First-principles data

compound; space group; functional; crystallographic density D_x [g/cm³]; ΔE vs. competing phases [meV/atom]; crystal binding energy relative to isolated atoms [eV per atom]
VS2I2; P-1, #2; r2SCAN+rVV10; 4.44; 44; 3.40